DFT results

1. Pb2OI2 (space group Ibam): r2SCAN+rVV10 unit-cell volume 634.0 Å³, number of atoms in the cell 20, volume per atom 31.70 Å³
2. Co₂(SeO₃)Cl₂ (space group P2₁/m, monoclinic): r2SCAN+U+rVV10 cell volume (16 atoms) 253.6 Å³, volume per atom 15.85 Å³
3. B19 TiNi (space group Pmma): r2SCAN unit cell volume 53.51 Å³, number of atoms in the cell 4
4. Cs₃RbMn₂Cl₉ (space group P-3m1, trigonal): r2SCAN+U+rVV10 unit cell volume (Z = 1) 451.6 Å³
5. L10 PtCo (space group P4/mmm): optB86b-vdW (remark: not the ground state; doubtful: the run may have ended in a false, metastable or unconverged electronic or spin state) cell volume (2 atoms) 26.19 Å³, volume per atom 13.09 Å³
6. zinc-blende BP: PBEsol conventional cell volume 92.59 Å³, number of formula units Z 4
7. Ni₇Ru (space group Im-3m, cubic): LDA (remark: doubtful) cell volume V (16 atoms) 168.6 Å³, volume per atom 10.54 Å³
8. Ca₃BiTaO₇ (space group I4mm, tetragonal): vdW-DF-C09 unit-cell volume (24 atoms) 382.7 Å³, volume per atom 15.94 Å³